Computed values

HSE06 with spin–orbit coupling run on ZnTa2N4 in Fd-3m finished: intrinsic Seebeck coefficient at 600 K with DOS scattering = -820 μV/K, intrinsic Seebeck coefficient at 900 K with DOS scattering = -598 μV/K
r2SCAN with spin–orbit coupling run on Ag2AuPS4 in Fmm2 finished: intrinsic Seebeck coefficient at 900 K with DOS scattering = -760 μV/K